| compound | symmetry | theory | remark | net magnetic moment [μB/formula unit] |
|---|---|---|---|---|
| rhombohedral Co2NF | #160 | rev-vdW-DF2 | another spin order may be lower | 1.89 |
| trigonal Li3CuCr2F12 | #147 | r2SCAN | another spin order may be lower | 4.00 |
| cubic PuRu | #221 | WC | doubtful | 4.28 |
| calcite-type barium carbonate | - | r²SCAN+rVV10 | - | 0.00 |
| tetragonal ThRu2Si2 | #139 | PBE | - | 0.00 |
| tetragonal SrNiCuP2 | #119 | r2SCAN | - | 0.00 |
| Al2Ge2O7 | C2/c | PBEsol | - | 0.00 |
| orthorhombic Ta7S12 | #58 | r²SCAN+rVV10 | the magnetic order is undecided | 0.00 |
| KCuNpS3 | Cmcm | r2SCAN | - | 3.0 |
| hexagonal Mn3SnGe2 | #191 | r2SCAN | - | 0.00 |
| rhombohedral K3TiCl6 | #148 | HISS | another spin order may be lower | 1.0 |
| half-Heusler titanium cobalt antimonide | - | vdW-DF2 | - | 0.00 |
| hexagonal BaFe2Al9 | #191 | r2SCAN | - | 0.00 |
| trigonal Fe2In3 | #164 | LDA (VWN) | another spin order may be lower | 4.26 |
| tetragonal Ca2Ge7O16 | #117 | HSE06 | - | 0.00 |
| tetragonal Ta3MnRh4 | #139 | r²SCAN+SOC | another spin order may be lower | 3.55 |
| orthorhombic ferric chloride | #70 | r²SCAN+U | - | 5.0 |
| orthorhombic CuSO3F | #61 | HSE06+D3 | - | 0.00 |
| monoclinic Sr5Fe3F19 | #9 | r²SCAN+U | the magnetic order is undecided | 0.00 |
| monoclinic Li2NiO3 | #12 | r2SCAN | - | 0.00 |
| CuIn2SnO6 | P-6m2 | BLYP | - | 0.00 |
| rhombohedral Ca3CdHf4O12 | #146 | r2SCAN | - | 0.00 |
| triclinic SiIF5 | #1 | r²SCAN+D4 | - | 0.00 |
| monoclinic ZrVSe4 | #10 | rev-vdW-DF2 | - | 1.10 |
| monoclinic Na2PbPuS4 | #10 | r2SCAN | - | 0.00 |
| orthorhombic Zr2Te5 | #25 | r²SCAN+D4 | - | 0.00 |
| tetragonal RaS·2H2O | #99 | r²SCAN+rVV10 | - | 0.00 |
| trigonal CLYC | #164 | r²SCAN+rVV10 | - | 0.00 |
| γ-Cu5Zn8 | - | r2SCAN | - | 0.00 |
| orthorhombic Hf3Be2C4 | #58 | r2SCAN | - | 0.00 |
| tetragonal Pd2Pt | #139 | r2SCAN | - | 1.28 |
| orthorhombic BaSrAuN | #63 | r²SCAN+rVV10 | - | 0.00 |